1. hcp Fe, +1.5% [0001]/[1-100] shear strain: r²SCAN mean distance to the nearest neighbour 2.364 Å, shortest distance from Fe to its first shell of neighbours 2.364 Å, longest distance from Fe to its first shell of neighbours 2.434 Å
2. Be2SnSiAs4 (space group I-4, #82), at a temperature of 300 K: r²SCAN frequency below which heat is carried (50%) 56 cm-1, frequency below which heat is carried (90%) 130 cm-1
3. Y2HfAs3 (space group I4/mmm, #139): r²SCAN colour CIELAB (L*) 65, colour CIELAB (a*) 0.00, colour CIELAB (b*) -4, colour CIELAB (C*) 4
4. Sr3Zn2Si4 (space group C2/m): r²SCAN plasma frequency 2.38 eV, rms Fermi velocity 4.67 ×10⁵ m/s, resistivity times mean free path 45.2 ×10⁻¹⁶ Ω m², lowest plasma frequency 1.15 eV, highest plasma frequency 3.25 eV, resistivity times mean free path along best axis 27.5 ×10⁻¹⁶ Ω m²
5. alpha-ZnP2 (space group P43212), P vacancy, site 8b at 0.01 0.02 0.37: r2SCAN with HSE06 band edges zero phonon line (hole capture at charge -1) 1.37 eV, relaxation energy (hole capture at charge -1) 0.35 eV, mean phonon energy (hole capture at charge -1) 17 meV, lower bound on the Huang Rhys factor (hole capture at charge -1) 20.5, classical barrier to nonradiative capture (hole capture at charge -1) 0.73 eV, emission peak if radiative (hole capture at charge -1) 1.02 eV
6. amorphous Si33.33O66.67, cobalt at the silicon position (Co_Si), averaged over sites, Fermi level at the valence band maximum, referenced to fcc Co and bulk elemental Si: r²SCAN (remark: the same calculation in HSE06 failed its lab check; a learned potential made the glass) formation energy (charge +1) 7.35 eV, formation energy (charge 0) 7.28 eV, formation energy (charge -1) 9.77 eV, formation energy (charge -2) 14.90 eV
7. TiGeO4 (space group I-4m2, #119): r²SCAN lowest optical phonon at the zone centre (negative if imaginary) 197.9 cm⁻¹
8. La3TaO7 (space group Cmmm, #65), hole-type charge carriers: r2SCAN with spin–orbit coupling highest power factor over relaxation time (300 K) 24 ×10¹⁰ W/(m K² s), highest power factor over relaxation time (600 K) 39 ×10¹⁰ W/(m K² s), highest power factor over relaxation time (900 K) 43 ×10¹⁰ W/(m K² s)
9. Sr2Pt6SiB (space group R-3m, #166): r²SCAN field gradient's asymmetry (B) 0.00
10. Sr2TaTiNi2As4 (space group C222, #21): GGA-PBEsol volume 19.8 Å³/atom
11. Ta2MoSe2S4 (space group P3m1, #156): r2SCAN+rVV10 net magnetic moment 0.15 μB/atom
12. P41212 SiO2(100) on Pnma SrGd2O4(001): r2SCAN+rVV10 with HSE06 band edges (remark: 4f levels left out) valence offset (film less substrate) -1.10 eV, conduction offset (film less substrate) 1.37 eV
13. MnAlSn (space group Pnma, #62), -0.8% equibiaxial strain in (001): HSE06 theoretical band gap 1.82 eV
14. CaBe13 (111) (space group Fm-3c, #226), top layer a half-occupied layer of Be, then Ca: r²SCAN work function 3.62 eV
15. SrNiSi (space group Pnma): r²SCAN daylight through a 10 nm film 43 %, width of hyperbolic range 0.00 eV, mean interband ε2 from 800 to 2500 nm 33
16. YNiIn (space group P-62m): r²SCAN superconducting temperature at other mu star (0.10) 3.1 K, superconducting temperature at other mu star (0.16) 1.3 K